crystal, space group, case, method, remark, result
Na2Ag(CO3)2, P2_1/c, -, r²SCAN, -, formation energy -1.46 eV per atom
MgNiO2, I41/amd, -1% biaxial strain in the (001) plane, r²SCAN, not the ground state; without LO-TO splitting, highest zone-center phonon frequency 504 cm⁻¹
ordered BeTe0.25S0.75, Pm, -, rVV10, -, volume 18.2 Å³ per atom
ZrGa2-type TiAl2, -, -, PET-OMat-S (machine-learned potential), -, lowest optical phonon at the zone centre (negative if imaginary) 212.4 cm⁻¹
Zn(NH3)2Se4, P2_1, p-type transport, r2SCAN + spin-orbit coupling, "The undoped crystal's own electrons and holes change the coefficient by 10 μV/K or more up to 10¹⁸ per cm³ at 900 K, and the second set's often at heavier doping and lower temperature too. Those values hang on the gap, and on giving electrons and holes the same relaxation time. r2SCAN usually makes a gap too narrow. HSE06 gives these bands a gap of 1.80 eV", Seebeck coefficient at 900 K (doping 1e+18 per cm³) 619 μV/K; Seebeck coefficient at 900 K (doping 1e+19 per cm³) 553 μV/K; Seebeck coefficient at 900 K (doping 1e+20 per cm³) 357 μV/K; Seebeck coefficient at 900 K (doping 1e+21 per cm³) 161 μV/K
RuBi4Br2, I4/m, +3% equibiaxial strain in (110), r2SCAN+D3(BJ), "doubtful: the cells may differ in a second way, such as a distortion that only some of them made, so their differences needn't come from the stated change", "hole mass (harmonic mean over directions) 0.856 m_e; energy relative to the unstrained cell 5.847 meV/atom; mean in-plane stress, positive in tension 1.238 GPa"
Nb3C2, Fddd, -, r²SCAN, "metallic, and in good metals electrons carry most of the heat", bulk over shear modulus 1.97; longitudinal sound speed 7.19 km/s; transverse sound speed 3.96 km/s; mean sound speed 4.41 km/s; Debye temperature 556 K; minimum lattice thermal conductivity 1.5 W/(m K)
Ag2HgGeS4, I-42m, -, MS2, -, volume 23.1 Å³ per atom
CaCuF6, R-3, -0.8% equibiaxial strain in (0001), GGA-PBEsol, -, lowest optical phonon at the zone centre (negative if imaginary) 107.6 cm⁻¹
CsSrBr3 (11-20), R3c, t_film = 8.4 Å, GGA-PBEsol, -, calculated smallest direct gap 4.240 eV
Ba5Ga, P4/mmm, -, r²SCAN, -, elastic constant (C11) 24.6 GPa; elastic constant (C12) 5.8 GPa; elastic constant (C13) 5.4 GPa; elastic constant (C33) 22.9 GPa; elastic constant (C44) 7.4 GPa; elastic constant (C66) 5.5 GPa
BaAg2Te2 (001), Pnma, terminated by BaTe over Ag, r2SCAN+rVV10, -, outer atoms move out from slab middle (Te) 0.04 Å; outer atoms move out from slab middle (Ba) -0.36 Å
CoU2S5, C2/c, -, r²SCAN, -, "band centre from the Fermi level (filled shells, S 3p) -3.49 eV"
HfNb2O7, Pa-3, -, r²SCAN, -, volume 19.4 Å³ per atom
zircon-type ScVO4, I41/amd, holes, PBEsol on HSE06 bands, -, conductivity mass at 300 K (a) 2.8 m_e; conductivity mass at 300 K (c) 6.2 m_e
HfFeNiSi2, I-4m2, -, BEEF-vdW, -, density of states within about 0.2 eV of the Fermi level 0.569 states/eV per atom
Sc2PtIn, P4/mmm, -, r²SCAN, -, interband ε2 (0.5 eV) 32; interband ε2 (0.75 eV) 34; interband ε2 (1 eV) 32; interband ε2 (1.25 eV) 19; interband ε2 (1.5 eV) 18; interband ε2 (2 eV) 14
Mn4Fe3Al, Immm, -, r²SCAN, -, elastic constant (C11) 125 GPa; elastic constant (C12) 85.4 GPa; elastic constant (C13) 107 GPa; elastic constant (C22) 208 GPa; elastic constant (C23) 41.5 GPa; elastic constant (C33) 222 GPa
AgZnRhF6, P-31c, -, r²SCAN, -, strongest infrared line 488 cm-1; strongest infrared line's intensity 717 km/mol; total infrared intensity 1784 km/mol; highest polar longitudinal frequency 551 cm-1
C13H11ClCuN3, Cmc2_1, selenium-on-chlorine substitution, r2SCAN+rVV10 with HSE06 band edges, further charges may be stable, zero phonon line (hole capture at charge -1) 1.76 eV; relaxation energy (hole capture at charge -1) 0.23 eV; mean phonon energy (hole capture at charge -1) 83 meV; classical barrier to nonradiative capture (hole capture at charge -1) 2.55 eV; emission peak if radiative (hole capture at charge -1) 1.53 eV; emission width at 300 K (hole capture at charge -1) 0.34 eV
Mg5(BO3)3F, Pnma, -, r²SCAN, -, mean Bader charge (Mg) 1.77 e; mean Bader charge (B) 2.42 e; mean Bader charge (O) -1.69 e; mean Bader charge (F) -0.92 e
NiBe, Pm-3m, -, r²SCAN, -, vibrational free energy (50 K) 66 meV/atom; vibrational free energy (100 K) 65 meV/atom; vibrational free energy (200 K) 58 meV/atom; vibrational free energy (298 K) 43 meV/atom; vibrational free energy (600 K) -37 meV/atom; vibrational free energy (1000 K) -200 meV/atom
Ta2PdS6, C2/m, "F on S's site, site 4i at 0.34 0 0.46", r2SCAN+rVV10 with HSE06 band edges, -, transition level above valence band (+1/0) 0.29 eV; transition level below conduction band (+1/0) 0.02 eV
BaAgP, P-6m2, -3% uniaxial strain along [0001], HSE, -, mean transverse strain 0.437 %